First-principles data

Compound, Space group, Functional, Absorption of a small sphere in water (400 to 700 nm) [μm²/μm³], Absorption of a small sphere in water (700 to 1350 nm) [μm²/μm³]
Li8CdTl3, Cm, DFT (r2SCAN), 25, 5.7
Ba2Zn3InGa4, P-4m2, DFT (r2SCAN), 14, 7.1
PdCu4Ge, C2/m, DFT (r2SCAN), 22, 3.5
Ti2TaC3, Pnma, DFT (r2SCAN), 9.3, 11
La2Ni4Sb3As, P-4m2, DFT (r2SCAN), 17, 7.3
La2HfPt4Si3, P-4m2, DFT (r2SCAN), 15, 8.9
CsK2Ag2Cl7, I4/mmm, r2SCAN+rVV10, 8.4, 40
YTi2Co3, P4/mmm, DFT (r2SCAN), 9.6, 5.2